Formula & Space group & Method & Result \\
\hline
Ni2C & P-62m & PBEsol & volume of the conventional unit cell 75.64 Å³; number of formula units Z 3 \\
NbMoN2 & Pmm2 & revTPSS & conventional cell volume (Z = 1) 41.81 Å³ \\
orthorhombic OsB2 & - & r2SCAN+rVV10 & unit cell volume 54.60 Å³; number of atoms in the cell 6; volume per atom 9.100 Å³ \\
Ba2Sr2SbBr5 & Immm & vdW-DF-cx & volume of the unit cell 759.6 Å³; number of formula units Z 2; volume per atom 37.98 Å³ \\
RbScBrCl2 & Cmcm & PBE & cell volume V 606.2 Å³; number of formula units Z 4 \\
C5H3N2S2 & P2_1 & r2SCAN+rVV10 & volume of the conventional unit cell (Z = 2) 277.7 Å³; volume per atom 11.57 Å³ \\
Ge2N2O & Cmc2_1 & r2SCAN & cell volume V 277.0 Å³; number of formula units Z 4 \\
rock-salt AgF & Fm-3m & HSE06 & unit cell volume (Z = 4) 125.0 Å³ \\
PdCu3Ag5 & Imm2 & r2SCAN & volume of the unit cell (18 atoms) 272.7 Å³; volume per atom 15.15 Å³ \\
FrPu2Cl6 & C2/m & r2SCAN+rVV10 & volume of the unit cell (18 atoms) 677.5 Å³ \\
ZrSi4C3Ge2 & P3m1 & PBEsol & unit cell volume 140.7 Å³; number of formula units Z 1 \\
HfNb3CN3 & Pm-3m & r2SCAN & cell volume V 88.35 Å³; number of atoms in the cell 8 \\
alpha-ThSi2-type LaSi2 & I41/amd & CHGNet 0.3.0 (machine-learned potential) & volume of the unit cell 259.6 Å³; number of atoms in the cell 12 \\
Mg2HgZnO4 & P4mm & r2SCAN & unit cell volume 90.16 Å³; number of formula units Z 1 \\
RbAgS & P-6m2 & PBEsol & unit cell volume 78.56 Å³; number of atoms in the cell 3 \\
L10 VIr & P4/mmm & LDA & unit cell volume 26.34 Å³; number of atoms in the cell 2 \\